When ZrRh4Al5 [P4/mmm] is calculated with r²SCAN, the energy above hull (E_hull) is 26 meV/atom, the cohesive energy E_c is 5.57 eV per atom, the DOS at E_F is 0.28 per eV per atom, the γ_bare is 6.6 mJ/(mol K²) and the ρ_calc is 7.39 g/cm3.
We ran PBEsol+DMFT on ordered Ta2.5Nb0.5Cd2 [Cmmm] and found that its Sommerfeld parameter γ is 5.440 mJ/(mol K²).
We ran r²SCAN on EuMgPb [Pnma] and found that its energy above hull (E_hull) is 0.0 meV/atom, its cohesive energy E_c is 2.83 eV per atom, its DOS at E_F is 0.28 per eV per atom, its γ_bare is 1.98 mJ/(mol K²), its ρ_calc is 7.29 g/cm3 and its SOC-corrected formation energy is -0.610 eV per atom.
When Fe5Al4Si [P4/mmm] (+3% (110) biaxial strain) is calculated with PBEsol+DMFT, the Sommerfeld parameter γ is 52.16 mJ/(mol K²).